DFT results

NiInTeO₆ (P4₂nm, #102) | r2SCAN+U | quadrupole coupling size (In): 133 MHz | highest NQR line (In): 22.0 MHz | field gradient Vzz (Te): 7.27 ×10²¹ V/m² | field gradient's asymmetry (Te): 0.54
Mn₂Cu₃Ge (P6₃/mmc, #194) | r2SCAN | quadrupole coupling size (Cu): 18.0 MHz | highest NQR line (Cu): 9.17 MHz | field gradient Vzz (Ge): -5.14 ×10²¹ V/m² | field gradient's asymmetry (Ge): 0.00 | quadrupole coupling size (Ge): 24.3 MHz | highest NQR line (Ge): 4.06 MHz
LiZnI₃ (P-1, #2) | r2SCAN+rVV10 | quadrupole coupling size (Zn): 11.3 MHz | highest NQR line (Zn): 3.22 MHz
Sr2BiCuO6 (C2/m) | r2SCAN | quadrupole coupling size (Bi): 373 MHz | highest NQR line (Bi): 62.1 MHz | field gradient Vzz (Cu): -9.99 ×10²¹ V/m² | field gradient's asymmetry (Cu): 0.05 | quadrupole coupling size (Cu): 53.2 MHz | highest NQR line (Cu): 26.6 MHz
Sc₄Rh₇Ge₆ (Im-3m, #229) | r2SCAN | quadrupole coupling size (Ge): 3.59 MHz | highest NQR line (Ge): 0.598 MHz
CaZnTeO₅ (C2/c, #15) | r2SCAN | quadrupole coupling size (Zn): 10.7 MHz | highest NQR line (Zn): 3.14 MHz | field gradient Vzz (Te): 18.0 ×10²¹ V/m² | field gradient's asymmetry (Te): 0.50
K₄CaCl₆ (R-3c, #167) | r2SCAN+rVV10 | quadrupole coupling size (Cl): 2.63 MHz | highest NQR line (Cl): 1.48 MHz
Mg₂In₆Ga (C2/m, #12) | r2SCAN | quadrupole coupling size (Ga): 21.3 MHz | highest NQR line (Ga): 11.0 MHz
Cs₂ReBr₂Cl₄ (I4/mmm, #139) | r2SCAN+rVV10 | quadrupole coupling size (Re): 305 MHz | highest NQR line (Re): 91.6 MHz | field gradient Vzz (Br): 32.4 ×10²¹ V/m² | field gradient's asymmetry (Br): 0.00 | quadrupole coupling size (Br): 242 MHz | highest NQR line (Br): 121 MHz
Zr₂Ta₃Rh (P6₃/mmc, #194) | r2SCAN | quadrupole coupling size (Ta): 563 MHz | highest NQR line (Ta): 112 MHz | field gradient Vzz (Rh): 2.26 ×10²¹ V/m² | field gradient's asymmetry (Rh): 0.00
Li₂(BH₄)(NH₂) (R-3, #148) | r2SCAN | quadrupole coupling size (N): 3.59 MHz | highest NQR line (N): 3.45 MHz
Ba₂Zn₇Ga (P-4m2, #115) | r2SCAN | quadrupole coupling size (Ga): 14.6 MHz | highest NQR line (Ga): 7.28 MHz
LaPdAs (P-6m2, #187) | r2SCAN | quadrupole coupling size (As): 72.2 MHz | highest NQR line (As): 36.1 MHz
NaInCr₂O₈·2H₂O (C2/m, #12) | r2SCAN | quadrupole coupling size (In): 20.7 MHz | highest NQR line (In): 3.41 MHz | field gradient Vzz (Cr): 0.49 ×10²¹ V/m² | field gradient's asymmetry (Cr): 0.72 | quadrupole coupling size (Cr): 1.76 MHz | highest NQR line (Cr): 0.953 MHz
Li₂CaNbF₈ (I-4, #82) | r2SCAN | quadrupole coupling size (Nb): 105 MHz | highest NQR line (Nb): 17.6 MHz
Bi₂ZnO₄ (C2/m, #12) | r2SCAN | quadrupole coupling size (Zn): 27.6 MHz | highest NQR line (Zn): 7.94 MHz